Simulation summary

crystal & space group & functional & result \\
\hline
CrTiO3 & Pnma & r2SCAN+U & cell volume V (Z = 4) 196.8 Å³ \\
Ge1 Si4 & R3m & GFN1-xTB (tight binding) & unit cell volume (hexagonal axes) 672.4 Å³; number of atoms in the cell 30 \\
HZO (HfZrO4) & P-4m2 & GGA-PBEsol & volume of the unit cell (6 atoms) 65.45 Å³ \\
Au3 Ba1 Ge1 & I4mm & r²SCAN & unit cell volume 234.7 Å³; number of formula units Z 2 \\
Al1 In1 Te2 & R3m & r2SCAN+rVV10 & unit cell volume (hexagonal axes) 398.8 Å³; number of formula units Z 3 \\
TiTaO4 & I41md & r²SCAN & unit cell volume (24 atoms) 271.9 Å³ \\
Se1 Te1 V1 & P-3m1 & rev-vdW-DF2 & volume of the conventional unit cell 268.6 Å³; number of atoms in the cell 12; volume per atom 22.39 Å³ \\
double perovskite Cs2AgGaBr6 & Fm-3m & r2SCAN+rVV10 & volume of the unit cell (Z = 4) 1235 Å³ \\
La1 Lu3 S4 & Pm-3m & GGA-PBE & unit cell volume 169.4 Å³; number of formula units Z 1 \\
Mg1 Se14 Si2 Y6 & P3 & r²SCAN & volume of the unit cell 553.1 Å³; number of formula units Z 1 \\
Ba1 O6 Pb1 Ti2 & P4mm & MACE-MPA-0 (machine-learned potential) & unit cell volume (10 atoms) 142.6 Å³; volume per atom 14.26 Å³ \\
Ni2 Pd1 Ti3 & P4/mmm & r²SCAN & cell volume 85.14 Å³; number of atoms in the cell 6 \\
orthorhombic perovskite CaCrO3 & - & r2SCAN+U & unit cell volume (Z = 4) 209.8 Å³; volume per atom 10.49 Å³ \\
Al3 Sc2 V1 & R-3m & r²SCAN & cell volume (hexagonal axes, 18 atoms) 327.1 Å³ \\
RhNiSi4 & R-3m & GGA-PBEsol & volume of the unit cell (hexagonal axes, Z = 3) 251.2 Å³ \\
TlCu3S2 & C2/m & r²SCAN & cell volume V 431.0 Å³; number of formula units Z 4; volume per atom 17.96 Å³ \\
Mo1 O6 W1 & P4mm & GGA-PBEsol & unit cell volume (8 atoms) 111.5 Å³ \\
In8 Se3 Te12 & C2/c & r2SCAN+rVV10 & volume of the unit cell 3056 Å³; number of atoms in the cell 92; volume per atom 33.22 Å³ \\
Ca2Cu2I & P-6m2 & r2SCAN+rVV10 & unit cell volume 126.4 Å³; number of formula units Z 1 \\
zircon-type BNbO4 & - & r2SCAN+D3(BJ) & volume of the unit cell 211.7 Å³; number of formula units Z 4; volume per atom 8.819 Å³ \\
Fe1 Ni7 & Fm-3m & r²SCAN & volume of the unit cell 341.8 Å³; number of atoms in the cell 32 \\
Nb2 Re1 Se4 Te2 & P3m1 & rev-vdW-DF2 & unit cell volume 211.2 Å³; number of formula units Z 1; volume per atom 23.47 Å³ \\
zinc blende ZnSe & - & PET-OMat-S (machine-learned potential) & volume of the conventional unit cell 189.1 Å³; number of atoms in the cell 8 \\
AlPGeS & P3m1 & r2SCAN+D3(BJ) & cell volume 87.50 Å³; number of formula units Z 1 \\
Au2 Ca8 Zn1 & Cm & r²SCAN & cell volume 715.4 Å³; number of atoms in the cell 22 \\
USeS & Pnma & r²SCAN & cell volume V (Z = 4) 267.6 Å³; volume per atom 22.30 Å³ \\
diamond-cubic germanium & Fd-3m & GFN1-xTB (tight binding) & volume of the conventional unit cell (8 atoms) 195.1 Å³ \\
Br1 Cs6 H4 I1 & C2/m & MACE-MPA-0 (machine-learned potential) & cell volume (Z = 2) 928.3 Å³; volume per atom 38.68 Å³ \\
As4 Be1 Ga2 Sn1 & I-42m & r²SCAN & unit-cell volume 360.2 Å³; number of formula units Z 2 \\
Be1 Cd4 S1 Te4 & R3m & HISS & unit cell volume (hexagonal axes, 30 atoms) 905.4 Å³ \\
Au2 La1 Pb1 Zn1 & P4/nmm & MACE-MPA-0 (machine-learned potential) & unit cell volume 245.2 Å³; number of atoms in the cell 10; volume per atom 24.52 Å³ \\
Ca3 Ce1 Na1 O13 V3 & P21 & r2SCAN+U & unit cell volume (42 atoms) 569.5 Å³; volume per atom 13.56 Å³ \\